Calculated properties

## Sillén-type BaBiO2Br [Cmcm]
the Bethe-Salpeter equation (on r2SCAN's bands) results
lowest singlet exciton binding energy from the Bethe–Salpeter equation: 0.750 eV
first bright exciton energy above S_1: 384 meV
total oscillator strength per unit volume of the lowest-energy bright exciton: 1.23 per nm³
oscillator strength of the first bright exciton along its strongest polarization direction: 3.7 per nm³
E(S_1) − E(T_1): 203.6 meV

## wurtzite BeO, gap: HSE06
the Bethe-Salpeter equation (on r2SCAN's bands) results
lowest singlet exciton binding energy from the Bethe–Salpeter equation: 0.741 eV
first bright exciton energy above S_1: 0.000 meV
total oscillator strength per unit volume of the lowest-energy bright exciton: 6.74 per nm³
oscillator strength of the first bright exciton along its strongest polarization direction: 20.2 per nm³
experiment: exciton binding energy = 175 meV, or 0.175 eV (wurtzite)

## CsSbO₂ [No. 15]
the Bethe-Salpeter equation (on r2SCAN's bands) results
lowest singlet exciton binding energy from the Bethe–Salpeter equation: 0.914 eV
first bright exciton energy above S_1: 465 meV
total oscillator strength per unit volume of the lowest-energy bright exciton: 0.21 per nm³
oscillator strength of the first bright exciton along its strongest polarization direction: 0.6 per nm³
E(S_1) − E(T_1): 485.9 meV